With r2SCAN, we obtain for Ir5Rh3Sb8Se6S2 [P1] a volume of the conventional unit cell of 474.2 Å³, a number of atoms in the cell of 24 and a volume per atom of 19.76 Å³.

Calculations on GaTaO4 [Cmmm] with HISS yield a volume of the conventional unit cell (Z = 2) of 128.5 Å³.

With r2SCAN, we obtain for Bi2Mn3Sb [P63/mmc] a volume of the conventional unit cell (Z = 2) of 282.7 Å³.

Calculations on Mo3Ti [Fm-3m] with MACE-MPA-0 (machine-learned potential) yield a volume of the conventional unit cell of 253.0 Å³ and a number of formula units Z of 4.